DFT results

According to r2SCAN+rVV10, C49 HfSi<sub>2</sub> has a unit cell volume (12 atoms) of 192.8 Å³.

According to MACE-MPA-0 (machine-learned potential), zinc blende ZnSe has a unit cell volume of 189.9 Å³ and a number of atoms in the cell of 8.

According to DFT (r2SCAN), BiGaO3 (Pnma) has a unit cell volume of 233.4 Å³, a number of atoms in the cell of 20 and a volume per atom of 11.67 Å³.

At the r2SCAN+D3(BJ) level, Ge1 O1 Ti2 (R3m, rhombohedral) shows a unit cell volume (hexagonal axes) of 150.0 Å³ and a number of atoms in the cell of 12.

At the DFT (r2SCAN) level, Cd2 N1 Sc1 (R-3m, rhombohedral) shows a unit cell volume (hexagonal axes) of 222.4 Å³, a number of formula units Z of 3 and a volume per atom of 18.54 Å³.

According to optB86b-vdW, Au2 Be1 (I4/mmm, tetragonal) has a unit cell volume (Z = 2) of 85.92 Å³.

At the DFT (r2SCAN) level, Ga1 Ni1 Sc2 (Fm-3m, cubic) shows a unit cell volume of 275.7 Å³, a number of atoms in the cell of 16 and a volume per atom of 17.23 Å³.

According to hybrid DFT (HSE06), Ca1 O48 V16 Zn15 (P1, triclinic) has a unit cell volume of 871.2 Å³ and a number of formula units Z of 1.

At the HSE06+D3(BJ) level, Br1 Cl2 Nb1 O1 (C2/m, monoclinic) shows a unit cell volume of 466.3 Å³, a number of atoms in the cell of 20 and a volume per atom of 23.32 Å³.

At the PET-OMat-S+D3(BJ) (machine-learned potential) level, Cs3RbSn4Bi4 (Cm) shows a unit cell volume of 1019 Å³, a number of formula units Z of 2 and a volume per atom of 42.46 Å³.

At the DFT (r2SCAN) level, As3 Mg2 P1 Si2 (C2, monoclinic) shows a unit cell volume of 362.9 Å³ and a number of atoms in the cell of 16.

According to r2SCAN+rVV10, Al8 In3 Mn1 Sb12 (P1, triclinic) has a unit cell volume of 731.5 Å³ and a number of atoms in the cell of 24.

At the r2SCAN+rVV10 level, Ca3GeSe3S (R3m) shows a unit cell volume (hexagonal axes) of 582.0 Å³ and a number of atoms in the cell of 24.

At the optB88-vdW level, In2 Se1 Te1 (Cm, monoclinic) (remark: doubtful: it relaxed to a cell whose proportions differ from the given one's by over 8%) shows a unit cell volume of 250.2 Å³ and a number of formula units Z of 2.

At the DFT-PBEsol level, O3 W1 (P4/nmm, tetragonal) shows a unit cell volume of 111.5 Å³, a number of atoms in the cell of 8 and a volume per atom of 13.94 Å³.

At the DFT (r2SCAN) level, Ru2 Tc1 Ti3 (Cmmm, orthorhombic) shows a unit cell volume of 174.1 Å³ and a number of formula units Z of 2.

At the OFR2 level, Ag1 Co2 Ru1 (P3m1, trigonal) shows a unit cell volume (Z = 1) of 51.50 Å³.

According to r2SCAN+U, Fe1 Mn1 O2 (P4/mmm, tetragonal) has a unit cell volume (Z = 1) of 42.36 Å³.

At the DFT-PBEsol level, Ag1 Au1 Sb3 (C2, monoclinic) shows a unit cell volume of 484.2 Å³, a number of formula units Z of 4 and a volume per atom of 24.21 Å³.

According to DFT-PBEsol, Cu2 O2 Sc1 Te2 Y1 (P4mm, tetragonal) has a unit cell volume (Z = 1) of 137.7 Å³ and a volume per atom of 17.21 Å³.

According to DFT-PBEsol, Cu1 Ge1 Sb1 (P2<sub>1</sub>3, cubic) has a unit cell volume of 228.5 Å³ and a number of atoms in the cell of 12.

According to DFT-PBEsol, CuAu-ordered AlGaAs<sub>2</sub> has a unit cell volume of 91.19 Å³ and a number of formula units Z of 1.

At the DFT (r2SCAN) level, Al2 Mn1 (P4/mmm, tetragonal) shows a unit cell volume of 49.29 Å³ and a number of atoms in the cell of 3.

According to DFT-PBEsol, K3NaAg2SbBi (Imm2) has a unit cell volume (Z = 4) of 1027 Å³ and a volume per atom of 32.08 Å³.

At the DFT (r2SCAN) level, Ca2 Nb2 O7 (C2/m, monoclinic) shows a unit cell volume (Z = 2) of 353.4 Å³.

According to DFT-PBEsol, Bi1 Sb1 Se5 Sn2 (Cm, monoclinic) has a unit cell volume of 503.3 Å³ and a number of formula units Z of 2.

According to DFT (LDA), Ge1 S2 Sn1 (P4/mmm, tetragonal) has a unit cell volume of 84.34 Å³, a number of formula units Z of 1 and a volume per atom of 21.08 Å³.

According to r2SCAN+U+rVV10, ZnMoCl4 (Cm) has a unit cell volume (Z = 4) of 608.9 Å³.

At the DFT (r2SCAN) level, Cu3 In2 O6 Y1 (C2/m, monoclinic) shows a unit cell volume (Z = 2) of 341.7 Å³ and a volume per atom of 14.24 Å³.

According to hybrid DFT (HSE06), wolframite-type ScTaO<sub>4</sub> has a unit cell volume (12 atoms) of 140.0 Å³.

At the DFT (r2SCAN) level, zinc blende GaN (F-43m, cubic) shows a unit cell volume (Z = 4) of 91.00 Å³.

At the rev-vdW-DF2 level, Hf2 S10 Ti2 Zr1 (C2/m, monoclinic) shows a unit cell volume of 623.5 Å³, a number of formula units Z of 2 and a volume per atom of 20.78 Å³.